DFT results

B3LYP-D3(BJ) saddle energies with OrbMol vibrations in Eyring rates gives HF with trifluoroacetic acid, 280 °C, 15000 Pa (remark: the pressure is the additive's, beside 1,000 Pa of HF) a helper's share of the nitride's rate of 0.95, a log10 of the nitride's etch rate in nm/min of -1.34 and a log10 of the selectivity for nitride of 3.75.